Calculated properties

We ran r²SCAN on Y2ScRh4Ge3 [P-4m2] (remark: metallic, and in good metals electrons carry most of the heat) and found that its K/G is 3.76, its longitudinal acoustic velocity is 4.93 km s⁻¹, its vt is 2.19 km s⁻¹, its Debye-averaged speed of sound is 2.47 km s⁻¹, its TD is 280 K and its κph,min is 0.75 W/(m K).

When UWB4 [Pbam] is calculated with r²SCAN, the net magnetization is 0.00 Bohr magnetons per atom.

When SrPt5Si2 [Immm] is calculated with r²SCAN, the L* value is 78, the color coordinate a* is 3, the yellowness (b*) is 0.00 and the C* is 3.

We ran r2SCAN+rVV10 on C15H18NOP [P21] and found that its Vzz(N) is -9.89 ×10²¹ V/m², its N quadrupolar asymmetry parameter ηQ is 0.12, its magnitude of CQ(N) is 4.89 MHz and its highest N NQR frequency is 3.81 MHz.

We ran r2SCAN+rVV10, against HSE06's band edges on a chromium-for-germanium substitution (CrGe) in MgGeSb2 [I-42d] and found that its acceptor ionisation energy (EA − EV) is 0.47 eV and its min(ET − EV, EC − ET) for the deepest defect level is 0.47 eV.

When GaAs(110) [F-43m] covered by TiSb2(101) [I4/mcm] is calculated with r2SCAN+rVV10, the shortest film–substrate distance is 2.60 Å and the interface dipole (ID) is -0.26 eV.

When Ba6Pt2Se [R3] is calculated with r²SCAN, the minimum barium–platinum bond distance d_min is 3.15 Å and the minimum barium–selenium bond distance d_min is 3.28 Å.

We ran r2SCAN+U on LiBa4MnWTeO12 [R3m] and found that its net magnetization is 0.00 Bohr magnetons per atom.

We ran r2SCAN+U on RaSm2Mn2O7 [I4/mmm] (remark: 4f levels left out) and found that its Fermi-level density of states g(EF) in the presence of SOC is 0.08 per eV per atom.

When Ge4F4IBr3 [Cm] is calculated with rVV10, the harmonic average of the effective mass of holes over crystal directions is 2.176 mₑ, the G_VRH is 9.65 GPa, the modulus of elasticity (Hill average) is 24.43 GPa, the highest Γ-point phonon frequency of the simulation cell is 424.4 cm⁻¹ and the ν_VRH is 0.265.

We ran r²SCAN on YIrGa4Al [P4/mmm] and found that its Fermi-level density of states g(EF) in the presence of SOC is 0.26 per eV per atom.

We ran r²SCAN on Cs2Ni2O3 [C2/m] and found that its computed direct band gap is 0.37 eV.

When the (21-30) surface of CaCu4Au [P-6m2] is calculated with r²SCAN, the surface energy γ is 1.26 J/m2.

We ran r2SCAN with HSE06 band edges on a vacancy on the iron sublattice (VFe) in FeSi4P4 [P1] and found that its (0/-) defect level above the top of the valence band is 1.45 eV, its (0/-) defect level below the bottom of the conduction band is 0.42 eV, its (-/2-) defect level above the top of the valence band is 1.74 eV and its (-/2-) defect level below the bottom of the conduction band is 0.13 eV.

When Zr6IrPd [I4/mmm] (fixed Ti6IrPd cell) is calculated with GGA-PBEsol, the density of electronic states g(E) within roughly 0.2 eV on either side of the Fermi level is 0.703 states/eV per atom.

When MgFeTi4O10 [Amm2] is calculated with r2SCAN+U, the shear modulus μ is 72 GPa and the Young's modulus (Y) is 191 GPa.